hexagonal GaInO$_{3}$
functional: r2SCANh
ΔH$_{f}$: -1.99 eV atom⁻¹

amorphous Si83Mg17 oxynitride with 67% N
functional: r2SCAN+rVV10
remark: a learned potential made the glass; this method failed its lab check; its conductivities tend to be low
thermal conductivity at 300 K from Allen-Feldman theory: 1.23 W/(m·K)
thermal diffusivity (300 K): 0.589 mm²/s